DFT results

formula, symmetry, functional, result
GaPd5Zr, No. 123, optB88-vdW, cell volume V 115.1 Å³; number of formula units Z 1
As3Ba2PRu4, No. 38, HSE06, cell volume V 415.5 Å³; number of atoms in the cell 20
LaMgAl3C2N2, C2/m, r2SCAN, cell volume V 454.0 Å³; number of formula units Z 4; volume per atom 12.61 Å³
MgNiZn4, No. 51, r2SCAN, cell volume V (12 atoms) 171.4 Å³